Computed values

Crystal	Symmetry	System	Method	Remark	Result
Ba₂SrCoV₂F₁₄	C2/c	-	r2SCAN+U	-	free path beyond which half of the heat is carried at 300 K by the Boltzmann equation in r2SCAN+U 7.3 nm; share of the heat-carrying phonons' scattering that is by four-phonon collisions at 300 K by the Boltzmann equation in r2SCAN+U 14.9 %
(12-1)-oriented LiSr₂Mg₂AlN₄ surface	P2₁/m	-	r2SCAN	-	surface energy 0.86 J/m²
CaZnGe₂	R-3m	-	PBEsol	-	resistivity times mean free path, ρλ (along c) 26.06 10⁻¹⁶ Ω m²
Bi2ZnTiO6	Cm	holes	r2SCAN+SOC	-	Seebeck coefficient at 900 K (doping 1e+18 per cm³) 655 μV/K; Seebeck coefficient at 900 K (doping 1e+19 per cm³) 458 μV/K; Seebeck coefficient at 900 K (doping 1e+20 per cm³) 260 μV/K; Seebeck coefficient at 900 K (doping 1e+21 per cm³) 81 μV/K
NaMgAs(001)/HfGeO₄(001) junction	-	-	r2SCAN+rVV10 with HSE06 band edges	-	valence offset (film less substrate) 5.22 eV; conduction offset (film less substrate) 0.735 eV
MnH2P4O12	P21/c	-	r2SCAN+U	-	volume 11.8 Å³ per atom
YMgCuP₂	P3m1	-	r2SCAN+SOC	The undoped crystal's own electrons and holes change the coefficient by 10 μV/K or more up to 10¹⁹ per cm³ at 600 K and up to 10¹⁹ at 900 K, and the second set's often at heavier doping and lower temperature too. Those values hang on the gap, and on giving electrons and holes the same relaxation time. r2SCAN usually makes a gap too narrow. HSE06 gives these bands a gap of 0.77 eV	undoped Seebeck coefficient (300 K) 90 μV/K; undoped Seebeck coefficient (600 K) 47 μV/K; undoped Seebeck coefficient (900 K) 24 μV/K
CoPSe	Pbca	interstitial H, in the growth that favours it most	r2SCAN with HSE06 band edges	-	formation energy with Fermi level in mid gap 1.68 eV
TlHoSe₂	R-3m	-	r2SCAN and r2SCAN+rVV10	-	electronic permittivity 7.46; ionic permittivity 13.5; refractive index 2.73; birefringence 0.135; reflectance below the gap 0.215; electronic polarisability 18.3 Å³ per formula unit
Zr₃Fe₂Co	P4/mmm	-	r2SCAN	-	mean Bader charge (Zr) 1.27 e; mean Bader charge (Fe) -1.26 e; mean Bader charge (Co) -1.29 e
Y₅Bi₃O₁₂	I2₁3	-	r2SCAN	-	bulk modulus 133 GPa
CsBF4	Pnma	Si on B's site	r2SCAN with HSE06 band edges	-	emission width at 300 K (hole capture at charge 0) 1.14 eV
HfTiNi₂Cu₂Al₂	P-4m2	-	r2SCAN	-	states at Fermi level with spin-orbit coupling 0.45 per eV per atom; cohesive energy with spin-orbit coupling 4.85 eV/atom
TiNb2Sn	Ama2	-	r2SCAN	-	largest spin moment within a sphere 0.36 μB
Y₄Mg₃Rh	P4/mmm	-	r2SCAN	-	field gradient Vzz (Rh) -1.84 ×10²¹ V/m²; field gradient's asymmetry (Rh) 0.00
Ba₃HfNb₄O₁₅	P4bm	-	HSE06	-	calculated least direct gap 3.68 eV; calculated band gap with spin-orbit coupling 3.65 eV; calculated least direct gap with spin-orbit coupling 3.65 eV
(100)-oriented CuMgP₂O₇ surface	P-1	-	r2SCAN+U+rVV10	-	surface energy 0.86 J/m²
Ba₇As₃	P6₃mc	-	r2SCAN+rVV10	-	volume 42.2 Å³ per atom
KMgNpCl₆	P-31c	-	r2SCAN+rVV10	-	nearest neighbours (Mg–Cl) 2.51 Å; nearest neighbours (Np–Cl) 2.75 Å; nearest neighbours (K–Cl) 3.08 Å
Mg2ScPd3	P4/mmm	-	r2SCAN+SOC	-	volume 16.5 Å³ per atom
Zr₃W₃Ir₂	Pmm2	-	r2SCAN+SOC	-	calculated band gap 0.00 eV
Hf₂S(10-12) on top of monoclinic ZrO₂(11-1)	-	-	r2SCAN+rVV10	this method failed a lab check: work of separation	work of separation 2.39 J/m²
Ta₂Mo₁₃	P-1	-	r2SCAN	-	resistivity times mean free path along worst axis 10.1 ×10⁻¹⁶ Ω m²
La₃Zn₂In	P4/mmm	-	r2SCAN	-	states at the Fermi level per eV per atom of its element (La 5d) 1.15; states at the Fermi level per eV per atom of its element (La 4f) 0.13; states at the Fermi level per eV per atom of its element (Zn 3d) 0.016; states at the Fermi level per eV per atom of its element (In 5s) 0.045; states at the Fermi level per eV per atom of its element (In 5p) 0.57